formula & space group & functional & remark & result \\
\hline
Pd2TiLiSb2 & I-42d & GGA-PBE & - & magnetic moment per formula unit 0.00 μB \\
NiMgLaN3 & P-1 & r²SCAN & - & magnetic moment 0.00 μB/formula unit \\
NaSn2As2 & R-3m & GGA-PBE & - & total magnetic moment 0.00 μB/formula unit \\
Ta3MoS8 & Cm & r2SCAN+rVV10 & the magnetic order is undecided & net magnetic moment 1.0 μB per formula unit \\
Sn4CuPb11Te16 & P1 & HSEsol & - & total spin moment 0.00 μB per formula unit \\
Co3CaO4 & Pmn21 & r2SCAN+U & the magnetic order is undecided & total spin moment 3.00 μB/formula unit \\
GaOF & Pmn21 & r2SCAN+D4 & - & net magnetic moment 0.00 μB per formula unit \\
AlCrSc & Imma & GGA-PBE & - & magnetic moment 0.00 μB per formula unit \\
Ga2AlN3 & Imm2 & r2SCAN+rVV10 & - & net magnetic moment 0.00 μB/formula unit \\
CuAgAsO4 & I-4 & GGA-PBEsol & other calculations of this phase find no net moment & net magnetic moment 0.90 μB per formula unit \\
Al2Cu2Si & P-3m1 & r²SCAN & - & total magnetic moment 0.00 μB per formula unit \\
BaAgO2 & P4/mmm & GGA-PBEsol & - & total spin moment 0.00 μB per formula unit \\
AuScLiSi2 & I-4m2 & r²SCAN & - & total magnetic moment 0.00 μB per formula unit \\
AlLa2Si2 & Cmcm & r²SCAN & - & net moment per formula unit 0.59 μB \\
MgSO3·5H2O & P1 & r²SCAN & - & magnetic moment 0.00 μB/formula unit \\
sodium ferrite & C2 & r2SCAN+U & - & net magnetic moment 0.00 μB per formula unit \\
NiMnZnO4 & Imma & GGA-PBE & - & net moment per formula unit 1.00 μB \\
VAsO3 & Pnma & r2SCAN+U & - & magnetic moment 2.0 μB per formula unit \\
Ta2SnO6 & C2/c & r²SCAN & - & total magnetic moment 0.00 μB/formula unit \\
cubic cesium manganese fluoride & - & GGA-PBE & not the ground state & net moment per formula unit 5.0 μB \\
L12 Fe3Pd & - & GGA-PBE & - & magnetic moment 8.42 μB/formula unit \\
BiIBr2 & C2/m & r2SCAN+D4 & - & magnetic moment 0.00 μB per formula unit \\
CO2 & P42/mnm & rev-vdW-DF2 & - & magnetic moment 0.00 μB/formula unit \\
FeCuAsI & R-3m & r2SCAN+rVV10 & - & net magnetic moment 0.00 μB/formula unit \\